Calculated properties

formula, symmetry, case, theory, remark, "near-Fermi-level density of states (DOS, window half-width ≈ 0.2 eV) [states/eV per atom]"
monoclinic PtAu3 intermetallic, C2/m, "(001)-plane biaxial strain: +2.4%, cell clamped out of plane", SG4, "doubtful: the average over energy may be far from the value at the Fermi level itself, and can even change the other way", 0.418